DFT results

[r2SCAN meta-GGA] tetragonal Ir1 Rh2 Ti1 (P4/mmm, #123): unit-cell volume (Z = 1) = 56.20 Å³
[DFT (PBE)] AlB2-type zirconium boride: unit-cell volume (Z = 1) = 30.88 Å³, volume per atom = 10.29 Å³
[HISS] monoclinic C6 Ge5 Si3 (Cm, #8): unit-cell volume (28 atoms) = 351.0 Å³, volume per atom = 12.53 Å³
[r2SCAN+rVV10] K2P3 (Fmmm): unit-cell volume (Z = 8) = 1118 Å³
[HSE06 hybrid DFT] CaInSn (P63/mmc): unit-cell volume (6 atoms) = 162.0 Å³
[PET-MAD-S 1.6 (machine-learned potential)] L10 TiGa: unit-cell volume (Z = 1) = 30.97 Å³
[rev-vdW-DF2] monoclinic Mn1 Ni1 P2 S6 (C2, #5): unit-cell volume = 382.3 Å³, number of formula units Z = 2
[DFT (PBEsol)] tetragonal K1 Li1 S2 Zn1 (I-4m2, #119): unit-cell volume = 199.7 Å³, number of atoms in the cell = 10
[DFT (PBEsol)] WO3 (Pm-3m): unit-cell volume (4 atoms) = 54.93 Å³
[DFT (PBE)] monoclinic Pd1 Si2 Ti1 (P21/m, #11): unit-cell volume = 121.8 Å³, number of atoms in the cell = 8
[DFT (PBEsol)] monoclinic Pb4 Se4 Sn1 Te1 (Cm, #8) (remark: doubtful: it relaxed to a cell whose proportions differ from the given one's by over 8%): unit-cell volume = 578.1 Å³, number of atoms in the cell = 20
[PBE+D3(BJ)] monoclinic Bi4 S1 Se5 (Pm, #6): unit-cell volume = 278.1 Å³, number of formula units Z = 1, volume per atom = 27.81 Å³
[r2SCAN meta-GGA] Ni3Si (Pm-3m): unit-cell volume (4 atoms) = 41.57 Å³, volume per atom = 10.39 Å³
[r2SCAN+U] rhombohedral potassium manganese trichloride (R-3c, #167): unit-cell volume (hexagonal axes) = 755.4 Å³, number of atoms in the cell = 30
[DFT (PBEsol)] rhombohedral C5 Hf1 Ti4 (R-3m, #166): unit-cell volume (hexagonal axes) = 311.4 Å³, number of formula units Z = 3
[HSE06 hybrid DFT] Cu2ZnCl4 (I-42m): unit-cell volume = 321.9 Å³, number of atoms in the cell = 14
[PET-OMat-S+D3(BJ) (machine-learned potential)] orthorhombic Mo3 S8 W1 (Pmm2, #25): unit-cell volume (12 atoms) = 210.3 Å³
[PET-OMat-S (machine-learned potential)] monoclinic tin monocarbide (Cm, #8): unit-cell volume (12 atoms) = 227.9 Å³, volume per atom = 18.99 Å³
[BLYP] rhombohedral Ir1 Na1 Te2 (R3m, #160): unit-cell volume (hexagonal axes, 12 atoms) = 338.1 Å³
[DFT (PBEsol)] SrPt3Si2 (P6/mmm): unit-cell volume = 103.8 Å³, number of atoms in the cell = 6
[PET-OMat-S (machine-learned potential)] orthorhombic Mn1 Pd7 (Cmmm, #65): unit-cell volume (Z = 2) = 242.5 Å³
[DFT-LDA] hexagonal As2 Cu1 Zr2 (P63/mmc, #194): unit-cell volume = 171.8 Å³, number of formula units Z = 2
[HSE06 hybrid DFT] tetragonal Ge1 Sb4 Sn1 Zn2 (I-4, #82): unit-cell volume = 482.9 Å³, number of atoms in the cell = 16, volume per atom = 30.18 Å³
[r2SCAN meta-GGA] YAlH6 (R-3m): unit-cell volume (hexagonal axes) = 202.6 Å³, number of atoms in the cell = 24